With DFT-r2SCAN, we obtain for LaZn2Si2 in P4/mmm a colour CIELAB (L*) of 80, a colour CIELAB (a*) of 0.00, a colour CIELAB (b*) of 0.00 and a colour CIELAB (C*) of 0.00.
Calculations on Y3Mg2Ga intermetallic in #164 with DFT-r2SCAN yield a colour CIELAB (L*) of 78, a colour CIELAB (a*) of 0.00, a colour CIELAB (b*) of -2 and a colour CIELAB (C*) of 2.
With DFT-r2SCAN, we obtain for ScPd2Sb (scandium palladium antimonide) in #59 a colour CIELAB (L*) of 76, a colour CIELAB (a*) of 1, a colour CIELAB (b*) of 2 and a colour CIELAB (C*) of 2.
Calculations on AgPdSnSe4 (silver palladium tin selenide) in #74 with DFT-r2SCAN yield a colour CIELAB (L*) of 65, a colour CIELAB (a*) of 4, a colour CIELAB (b*) of 2 and a colour CIELAB (C*) of 4.
With r2SCAN+rVV10, we obtain for Sb4Te3 in #166 a colour CIELAB (L*) of 88, a colour CIELAB (a*) of 1, a colour CIELAB (b*) of -2 and a colour CIELAB (C*) of 3.
Calculations on TiMnAs (titanium manganese arsenide) in #189 with DFT-r2SCAN yield a colour CIELAB (L*) of 76, a colour CIELAB (a*) of 1, a colour CIELAB (b*) of 4 and a colour CIELAB (C*) of 4.
With DFT-r2SCAN, we obtain for LaPt3As (lanthanum platinum arsenide) in #129 a colour CIELAB (L*) of 75, a colour CIELAB (a*) of 2, a colour CIELAB (b*) of -5 and a colour CIELAB (C*) of 6.
With DFT-r2SCAN, we obtain for Gd2PdSi3 (gadolinium palladium silicide) in #191 a colour CIELAB (L*) of 75, a colour CIELAB (a*) of -1, a colour CIELAB (b*) of 2 and a colour CIELAB (C*) of 3.
Calculations on Ti2MoIr intermetallic in #225 with DFT-r2SCAN yield a colour CIELAB (L*) of 81, a colour CIELAB (a*) of 1, a colour CIELAB (b*) of 2 and a colour CIELAB (C*) of 3.
With DFT-r2SCAN, we obtain for BaCuZn intermetallic in #187 a colour CIELAB (L*) of 84, a colour CIELAB (a*) of -1, a colour CIELAB (b*) of 9 and a colour CIELAB (C*) of 9.
Calculations on YPdIn intermetallic in #189 with DFT-r2SCAN yield a colour CIELAB (L*) of 76, a colour CIELAB (a*) of -5, a colour CIELAB (b*) of 0.00 and a colour CIELAB (C*) of 5.
With DFT-r2SCAN, we obtain for TbPdSb2 in P4/nmm a colour CIELAB (L*) of 73, a colour CIELAB (a*) of 13, a colour CIELAB (b*) of -1 and a colour CIELAB (C*) of 13.
Calculations on Ti4C2SbSe in #187 with DFT-r2SCAN yield a colour CIELAB (L*) of 76, a colour CIELAB (a*) of 2, a colour CIELAB (b*) of 14 and a colour CIELAB (C*) of 14.
With DFT-r2SCAN, we obtain for V2RhPd2 in I4/mmm a colour CIELAB (L*) of 84, a colour CIELAB (a*) of 2, a colour CIELAB (b*) of 0.00 and a colour CIELAB (C*) of 2.
Calculations on Y2SbTe in #160 with r2SCAN+rVV10 yield a colour CIELAB (L*) of 62, a colour CIELAB (a*) of -2, a colour CIELAB (b*) of -8 and a colour CIELAB (C*) of 8.
With DFT-r2SCAN, we obtain for Ti5C4O in #12 a colour CIELAB (L*) of 69, a colour CIELAB (a*) of -2, a colour CIELAB (b*) of -4 and a colour CIELAB (C*) of 4.
With DFT-r2SCAN, we obtain for ZrPd7As2 (zirconium palladium arsenide) in #139 a colour CIELAB (L*) of 80, a colour CIELAB (a*) of -3, a colour CIELAB (b*) of 3 and a colour CIELAB (C*) of 4.
Calculations on Fe2CoCuN (iron cobalt copper nitride) in #123 with DFT-r2SCAN yield a colour CIELAB (L*) of 73, a colour CIELAB (a*) of 2, a colour CIELAB (b*) of 1 and a colour CIELAB (C*) of 2.
Calculations on Zr4IrCu intermetallic in #97 with DFT-r2SCAN yield a colour CIELAB (L*) of 80, a colour CIELAB (a*) of 1, a colour CIELAB (b*) of 2 and a colour CIELAB (C*) of 2.
With DFT-r2SCAN, we obtain for WGaAl4 intermetallic in #182 a colour CIELAB (L*) of 81, a colour CIELAB (a*) of -4, a colour CIELAB (b*) of 1 and a colour CIELAB (C*) of 4.
Calculations on Ca2LaIn3 intermetallic in #65 with DFT-r2SCAN yield a colour CIELAB (L*) of 82, a colour CIELAB (a*) of 1, a colour CIELAB (b*) of 1 and a colour CIELAB (C*) of 1.
With DFT-r2SCAN, we obtain for ScCoCu intermetallic in #74 a colour CIELAB (L*) of 81, a colour CIELAB (a*) of -2, a colour CIELAB (b*) of 4 and a colour CIELAB (C*) of 4.
Calculations on DyNiAl intermetallic in #189 with DFT-r2SCAN yield a colour CIELAB (L*) of 79, a colour CIELAB (a*) of -2, a colour CIELAB (b*) of -1 and a colour CIELAB (C*) of 2.
Calculations on Pd8P2S in #12 with DFT-r2SCAN yield a colour CIELAB (L*) of 74, a colour CIELAB (a*) of 3, a colour CIELAB (b*) of 1 and a colour CIELAB (C*) of 3.